crystal	symmetry	method	remark	net magnetic moment [μB/formula unit]
L12 Fe3Ge	-	LAK	-	8.02
MnHf2Ag2F14	C2/m	DFT (r2SCAN)	another spin order may be lower	4.58
CsCl-type LuPd	Pm-3m	hybrid DFT (HSE06)	-	0.00
Co2Si	Fm-3m	DFT (LDA)	-	0.42
Rh5CrV2	Imm2	r2SCAN+rVV10	doubtful; another spin order may be lower	2.73
NiCoB	Ima2	DFT-PBEsol	other calculations of this phase find no net moment	0.81
MoTiN2	P-6m2	DFT (r2SCAN)	the magnetic order is undecided	0.3
NbBeAs	P4/nmm	DFT (r2SCAN)	-	0.00
Ni5Fe4Y2La	C2	DFT (r2SCAN)	another spin order may be lower	11.02
MoVBa2O6	Fm-3m	DFT (r2SCAN)	-	0.00
Au6Pd3Mn2	C2/m	DFT (r2SCAN)	other calculations of this phase find no net moment	9.04
NiCu2O3	C2	r2SCAN+U	-	0.00
KCs2Sb2	C2/c	r2SCAN+rVV10	-	1.0
CoZn3Te4O12	P-1	r2SCAN+rVV10	another spin order may be lower	3.0
Ga2Cu2Th	P4/nmm	DFT (r2SCAN)	-	0.00
RuCrAs2	Pmc21	hybrid DFT (HSE06)	another spin order may be lower	3.08
Zn4FeRu	Pmmm	r2SCAN-L	another spin order may be lower	2.11
Gd2O2Se	I4/mmm	DFT (r2SCAN)	-	0.00
Al6MnCa	P4/mmm	DFT-PBEsol	another spin order may be lower	2.38
Ta2Nb2Re3	I4/mmm	DFT-PBEsol	-	0.00
Ca2Th4P5	P-3m1	DFT (r2SCAN)	-	0.00
CrMnP2	P6_3/mmc	hybrid DFT (HSE06)	another spin order may be lower	7.01
NdOBr	P4/nmm	rev-vdW-DF2	other calculations of this phase find no net moment	3.0
TlZr	P4/mmm	DFT (r2SCAN)	-	0.00